First-principles data

Rb₂CuTaTe₂Se₂ (Fdd2, no. 43) by r2SCAN+rVV10, harmonic -> upper-to-lower edge frequency ratio of the lowest phonon band gap (r2SCAN, 1 if no gap) 1.21, r2SCAN zero-point vibrational energy 20.6 meV atom⁻¹, DFT (r2SCAN) vibrational entropy at T = 298 K 373.6 J/(mol K)
AcAlO₃ (Pm3̄m, no. 221) by r2SCAN, harmonic -> upper-to-lower edge frequency ratio of the lowest phonon band gap (r2SCAN, 1 if no gap) 1, r2SCAN zero-point vibrational energy 66.7 meV atom⁻¹, DFT (r2SCAN) vibrational entropy at T = 298 K 94.0 J/(mol K), wavenumber of the octahedral tilting mode at the r2SCAN level (negative when imaginary) 143 1/cm
BeSc2Te4 (Pnma) by r2SCAN+rVV10, harmonic -> upper-to-lower edge frequency ratio of the lowest phonon band gap (r2SCAN, 1 if no gap) 1.14, r2SCAN zero-point vibrational energy 31.1 meV atom⁻¹, DFT (r2SCAN) vibrational entropy at T = 298 K 256.2 J/(mol K)
Mn5Si3-type Zr₅Si₃ (P6₃/mcm, no. 193) by r2SCAN, harmonic -> upper-to-lower edge frequency ratio of the lowest phonon band gap (r2SCAN, 1 if no gap) 1.09, r2SCAN zero-point vibrational energy 39.8 meV atom⁻¹, DFT (r2SCAN) vibrational entropy at T = 298 K 220.0 J/(mol K)